Simulation summary

PBEsol predicts that SiSn [R-3m] has a cell volume (hexagonal axes) of 319.3 Å³, a number of atoms in the cell of 12 and a volume per atom of 26.61 Å³.
r2SCAN gives Ni₂ZrYSi₂ [P6̄m2, #187] a cell volume (Z = 1) of 99.00 Å³.
PBEsol+D3 gives NaInO₂ (sodium indate) [R3̄m, #166] a cell volume (hexagonal axes, Z = 3) of 147.9 Å³ and a volume per atom of 12.32 Å³.
PBEsol predicts that TaAsP [P2/c, #13] has a cell volume of 399.8 Å³, a number of formula units Z of 8 and a volume per atom of 16.66 Å³.